r²SCAN run on GaAl(PO4)2 (space group P3121) finished: theoretical bandgap = 5.85 eV
r²SCAN run on PuMg₃Rh₄ (space group No. 123) finished: magnetic moment per atom = 0.51 μB/atom